First-principles data

Sn2SSe3 (C2/m) by r2SCAN+D3(BJ) => volume 25.6 Å³/atom
Ni7Pb (P-6m2, no. 187) by BLYP => magnetic moment 0.31 μB/atom
MgScAg4 (F-43m, no. 216) by WC => density of states N(E) averaged over approximately E_F ± 0.4 eV 0.560 states/eV per atom
Ta3C2As (P6_3/mmc, no. 194) by r2SCAN => imaginary part of the dielectric constant due to interband transitions at 0.5 eV 112, imaginary part of the dielectric constant due to interband transitions at 0.75 eV 63, imaginary part of the dielectric constant due to interband transitions at 1 eV 54, imaginary part of the dielectric constant due to interband transitions at 1.25 eV 36, imaginary part of the dielectric constant due to interband transitions at 1.5 eV 32, imaginary part of the dielectric constant due to interband transitions at 2 eV 29
TlBi12O20 (I23, no. 197) by r2SCAN, harmonic => minimum optical phonon frequency at q = 0 (r2SCAN, imaginary given as negative) 42 cm^-1, largest vibrational wavenumber at the Brillouin-zone centre (r2SCAN, LO shift omitted) 593 cm^-1, softest cell-doubling zone-boundary phonon in r2SCAN (imaginary frequencies given as negative) 31 cm^-1, largest imaginary phonon frequency (r2SCAN, given as negative, 0 if none) 0 cm^-1, highest r2SCAN phonon frequency 594 cm^-1, mean vibrational frequency from the r²SCAN functional 240 cm^-1
BaMo3(BO3)4 (C2) by r2SCAN+U => hydrostatic pressure coefficient of the energy gap 6.9 meV/GPa, calculated dE_g/d ln V -0.95 eV, calculated direct-gap volume deformation potential a_V -0.95 eV, logarithmic derivative of the magnetic moment with respect to volume 0.27, bulk modulus of elasticity 138 GPa
K3Na3NiF8 (R-3m, no. 166) by r2SCAN+U => calculated direct band gap 5.38 eV
La6SnSb (P4/mmm) by r2SCAN => Fermi-level density of states g(E_F) in the presence of SOC 1.28 per eV per atom
KLiNpBr6 (P-31c, no. 163) by r2SCAN+rVV10 shifted to the HSE06 gap => absorption threshold for vertical transitions at α = 1 μm⁻¹ 3.23 eV, calculated absorption onset relative to the band gap 0.05 eV, absorption threshold for vertical transitions at α = 10 μm⁻¹ 3.82 eV, direct contribution to the absorption coefficient at 589 nm 0.00 per μm, theoretical maximum power conversion efficiency of a 0.5 μm thick solar cell from direct absorption 1.1 %
Ti3Nb2Mn5 (R3m, no. 160) by r2SCAN => ρ 6.61 g/cm^3, cohesion energy 4.32 eV per atom, N(E_F) 0.838 per eV per atom
K3InO3 (C2/m) by r2SCAN => magnetic moment 0.00 μB/atom
AgHg2InTe4 (I-42m, no. 121), electrons as charge carriers by r2SCAN+SOC (remark: The undoped crystal's own electrons and holes change the coefficient by 10 μV/K or more up to 10¹⁸ per cm³ at 300 K, up to 10¹⁸ at 600 K and up to 10¹⁹ at 900 K, and the second set's often at heavier doping and lower temperature too. Those values hang on the gap, and on giving electrons and holes the same relaxation time. r2SCAN usually makes a gap too narrow. HSE06 gives these bands a gap of 0.25 eV) => absolute Seebeck coefficient S(T = 600 K) at doping level N = 1e+18 cm⁻³ -74 μV/K, absolute Seebeck coefficient S(T = 600 K) at doping level N = 1e+19 cm⁻³ -81 μV/K
Li4CrPo3O12 (P2, no. 3) by r2SCAN => magnetic moment 0.00 μB/atom
ScZr9Al2 (P4/mmm, no. 123) by r2SCAN => Re(ε) at 633 nm -5.2, imaginary part of the dielectric function at 633 nm 23
tetragonal Ta5Si3(101) covered by hexagonal SrAg5(11-21) by r2SCAN+rVV10 => separation work 2.57 J/m², shortest interatomic distance across the interface 2.52 angstrom, ΔΦ (SrAg5 relative to Ta5Si3) -0.62 eV
Ba2SnF8 (C2/m, no. 12) by r2SCAN => CBM effective mass 0.79 m_e
HgMg2S3 (Cm, no. 8) by MACE-MPA-0 (machine-learned potential) => volume 24.5 Å³/atom
Cs2PbHg2Te4 (C2/m, no. 12) by r2SCAN+SOC => spin splitting ΔE_VB 0.00 meV, spin-splitting coefficient α_VB 0.00 eV Å, spin-orbit-induced spin splitting in the conduction band 0.00 meV, conduction-band spin-splitting coefficient α 0.00 eV Å
Mg8CuAg2 (C2/m, no. 12) by r2SCAN => Cu 3d partial density of states at the Fermi level per eV per Cu atom 0.042, Ag 4d partial density of states at the Fermi level per eV per Ag atom 0.020
AuInSn (P42/mmc) by HISS => volume 24.1 Å³/atom
perovskite-type ScRh3B, neutral Sc monovacancy, Sc-rich limit by r2SCAN => E_f (unrelaxed) 6.05 eV, net magnetic moment change Δμ 0.0 μ_B
Hf2GaTe (Cmcm, no. 63) by r2SCAN+rVV10 => n(Hf 5d) per atom summed over filled states 3.1, occupied Hf 5d band center relative to the Fermi level -2.33 eV, n(Ga 4s) per atom summed over filled states 1.0, occupied Ga 4s band center relative to the Fermi level -7.36 eV, n(Ga 4p) per atom summed over filled states 2.4, occupied Ga 4p band center relative to the Fermi level -3.17 eV
Sm3TiSb5 (P6_3/mcm, no. 193) by r2SCAN+rVV10 => average Bader volume of Sm 19.6 Å^3, average Bader volume of Ti 12.0 Å^3, average Bader volume of Sb 32.3 Å^3
La2AgIn3 (P3m1, no. 156) by r2SCAN => EFG V_zz (Ag) 6.99 ×10²¹ V/m², asymmetry parameter η of the Ag EFG tensor 0.00
Zn2Ge3O8 (110) surface (C2/m, no. 12), O-terminated, with O and Zn beneath by r2SCAN => out-of-plane displacement of outer oxygen atoms (positive away from the slab centre) 0.14 angstrom
C15H11NO4 (P-1, no. 2) by r2SCAN+rVV10 => bulk-to-shear modulus ratio 2.38, speed of longitudinal sound waves 3.83 km s⁻¹, S-wave velocity V_S 1.99 km s⁻¹, average sound velocity 2.22 km s⁻¹, Θ_D 317 K, minimum lattice thermal conductivity κ_min 0.99 W/m-K
AgPN2 (I-42d, no. 122) by r2SCAN with independent particles and HSE06's gap, at long wavelengths => Δn(ω→0) in the IPA 0.037, long-wavelength refractive index (IPA) 2.25
Sr2La2O5 (11-23) surface (R-3m, no. 166) by r2SCAN+rVV10 => specific surface energy 1.19 J/m²
PbGe7 (P-4m2, no. 115) by PBEsol (remark: without LO-TO splitting) => highest optical phonon frequency at Γ 269 cm^-1
ScMgNiGa (F-43m) by r2SCAN => σ_abs/V for a small spherical nanoparticle in water at λ = 400–700 nm 18 μm²/μm³, σ_abs/V for a small spherical nanoparticle in water at λ = 700–1350 nm 7.4 μm²/μm³
Ba3Np2N6 (I4/mmm, no. 139) by r2SCAN => Fermi-level density of states g(E_F) in the presence of SOC 0.37 per eV per atom
Ba3YInS6 (R-3c, no. 167) by r2SCAN+rVV10 => C11 94.5 GPa, C12 34.7 GPa, C13 28.6 GPa, C33 122 GPa, C44 27.6 GPa, C14 3.0 GPa